Calculated properties

| Formula | Space group | System | Method | Remark | Result |
|---|---|---|---|---|---|
| K3Tl2RhO6 | C2/m | - | r2SCAN | - | average Bader volume per K atom 17.5 Å^3; average Bader volume per Tl atom 17.2 Å^3; average Bader volume per Rh atom 12.1 Å^3; average Bader volume per O atom 13.0 Å^3 |
| Pa6NpN12 | R-3 | at 300 K | r2SCAN | - | lattice thermal conductivity along the a axis within a single 100 nm grain 5.1 W m-1 K-1; κL along b in a single 100 nm grain 5.1 W m-1 K-1; lattice thermal conductivity along the c axis within a single 100 nm grain 5.5 W m-1 K-1 |
| KSi | I41/acd | - | r2SCAN | - | hole effective mass in the ab plane 1.3 m0; c-axis hole effective mass 1.5 m0 |
| Ru2PdNi3GeSi2 | Ama2 | at 6 gigapascals | r2SCAN | - | atomic volume 12.1 Å³ per atom |
| Zn2TeSe | P-4m2 | interstitial Se, in the growth that favours it most | r²SCAN+rVV10 with HSE06 band edges | further charges may be stable | formation energy with the Fermi level at midgap 2.15 eV |
| Mn4Sb3Te | P-6m2 | - | r2SCAN | - | free-carrier plasma frequency 2.68 eV; square root of the mean-square Fermi velocity 4.19 ×10⁵ m/s; ρ0 × λ 31.1 ×10⁻¹⁶ Ω m²; smallest principal plasma frequency 0.87 eV; maximum plasma energy ħω_p 3.23 eV; electrical resistivity times electron mean free path (ρ·λ) for transport along the best axis 21.6 ×10⁻¹⁶ Ω m² |
| Cd2Ge2AsP3 | C2 | - | r2SCAN | - | frequency of the most intense Raman mode 243 1/cm; percent area of the most intense Raman band 23; scattering efficiency of the most intense Raman band 2300 ×10⁻⁹ per cm per sr; Raman scattering efficiency integrated over the whole spectrum 9800 ×10⁻⁹ per cm per sr; average electronic contribution to the dielectric constant 11.54 |
| sperrylite (PtAs2) | - | - | r²SCAN shifted to the HSE06 gap | - | refractive index n (λ → ∞) 4.59; electronic part of the relative permittivity (εel) 21.1; index of refraction n for 589 nm light 6.07; optical absorption edge at 1 μm⁻¹ (direct transitions only) 1.44 eV; calculated E_onset − Eg 0.83 eV; optical absorption edge at 10 μm⁻¹ (direct transitions only) 1.54 eV |